Task: estimate the r²SCAN result for AlCs8O4 (I-42m, no. 121) (wavelength: 555, thickness: 200).
Answer: minimum ħω_p over polarizations 1.25 eV, plasma frequency anisotropy ωp,mid/ωp,max along the principal axes 0.55, spectral width of the transparent region above the lowest plasmon frequency 3.61 eV, R at 555 nm 2 %, −ε1/ε2 at 555 nm 0.00 and L* 13

Q: What does r²SCAN give for V5SiB2 (I4/mcm) (wavelength: 430, thickness: 10)?
A: The minimum ħω_p over polarizations is 2.93 eV, the plasma frequency anisotropy ωp,mid/ωp,max along the principal axes is 0.90, the R at 430 nm is 50 %, the −ε1/ε2 at 430 nm is 0.00, the L* is 77 and the red–green coordinate a* is 3.

Task: estimate the r²SCAN result for HfBiLa2O4 (P4/mmm, no. 123).
Answer: minimum ħω_p over polarizations 0.09 eV, plasma frequency anisotropy ωp,mid/ωp,max along the principal axes 1, total solar absorptance of a smooth, flat surface 56 %, daylight transmittance at a film thickness of 10 nm 88 %, −ε1/ε2 at 633 nm 0.00 and R at 633 nm 11 %

Q: What does r²SCAN give for TiAl2FeN4 (P3m1, no. 156) (wavelength: 555, thickness: 200)?
A: The minimum ħω_p over polarizations is 0.00 eV, the plasma frequency anisotropy ωp,mid/ωp,max along the principal axes is 0.87, the R at 555 nm is 23 %, the −ε1/ε2 at 555 nm is 0.00, the L* is 55 and the red–green coordinate a* is 3.